Simulation summary

Compound, Space group, Functional, Result
intermetallic LaSc2Rh9, "C2/m, no. 12", PET-OMAD-S (machine-learned potential), unit-cell volume (24 atoms) 393.7 Å³
Cs2U3O8(TeO3)2, P-1, DFT-r2SCAN, volume of the conventional unit cell (Z = 1) 414.5 Å³; volume per atom 19.74 Å³
half-Heusler BiPtSc, -, DFT-r2SCAN, volume of the unit cell (Z = 4) 273.1 Å³; volume per atom 22.76 Å³
α-chromium, -, MEAM (force field), cell volume V (2 atoms) 23.91 Å³; volume per atom 11.96 Å³
calcium chromium hafnium oxide Ca23CrHf4O32, "P2/m, no. 10", r²SCAN0, volume of the unit cell (60 atoms) 851.4 Å³; volume per atom 14.19 Å³
Zn2Cd4Se5Te, "P3m1, no. 156", HISS+SOC, cell volume (12 atoms) 330.1 Å³
CSi3, P3m1, MACE-MPA-0 (machine-learned potential), conventional cell volume 116.8 Å³; number of atoms in the cell 8; volume per atom 14.61 Å³
Ba4Ge3S9Cl2, P63, DFT-r2SCAN, unit cell volume 1041 Å³; number of atoms in the cell 36
intermetallic ZrFeZn11, "C2/m, no. 12", DFT-r2SCAN, unit cell volume 375.4 Å³; number of atoms in the cell 26
intermetallic CsKMgPb, "Amm2, no. 38", WC, cell volume 690.6 Å³; number of formula units Z 4; volume per atom 43.16 Å³
intermetallic LaY2Ir7Cu2, "R-3m, no. 166", DFT-r2SCAN, volume of the unit cell (hexagonal axes) 621.7 Å³; number of atoms in the cell 36
Pb4SSe2Te, P4mm, PET-MAD-S 1.6 (machine-learned potential), unit cell volume 245.5 Å³; number of formula units Z 1